{"formula": "AsOF", "sg": "P2_1/c", "case": "Ge_As, sublattice concentration 1/8", "xc": "HSE06+D3", "theoretical largest gap near EF [eV]": 2.476, "theoretical energy of the lowest unoccupied state relative to the highest occupied state [eV]": 2.294, "total spin magnetic moment of the cell [μ_B]": 1, "maximum local spin moment [μ_B]": 0.391}
{"formula": "MnFe7N2", "sg": "I4/mmm", "xc": "GGA-PBEsol", "remark": "doubtful", "density of electronic states g(E) within roughly 0.4 eV on either side of the Fermi level [states/eV per atom]": 1.030, "spin polarization near the Fermi level [%]": -5.32, "GH [GPa]": 106.9, "aggregate Young's modulus Y (VRH) [GPa]": 269.6, "maximum zone-centre phonon frequency ω_max of the modelled cell [cm^-1]": 778.1, "maximum local spin moment [μ_B]": 2.843}
{"formula": "F-43m ZnSe(110) on P-4m2 InGaAs2(112) [zincblende (110)]", "xc": "r2SCAN+rVV10 with HSE06 band edges", "valence band offset of ZnSe with respect to InGaAs2 [eV]": -0.964, "conduction band offset of ZnSe with respect to InGaAs2 [eV]": 0.819}
{"formula": "KEuGeS4", "sg": "P21", "xc": "r2SCAN+rVV10", "K/G": 1.85, "speed of longitudinal sound waves [km/s]": 3.40, "vt [km/s]": 1.91, "average acoustic velocity [km/s]": 2.12, "θD [K]": 214, "κL,min [W/m-K]": 0.46}